Calculated properties

* NaSrCa2Nb4O12 (Pm): r2SCAN meta-GGA contrast of the reflectance between polarisations at 633 nm 34 points, mean ε2 of the transitions between bands from 800 to 2500 nm 1.3, mean absorption of a small sphere in water from 700 to 1350 nm 44.1 μm² per μm³, mean absorption of a small sphere in water from 400 to 700 nm 4.9 μm² per μm³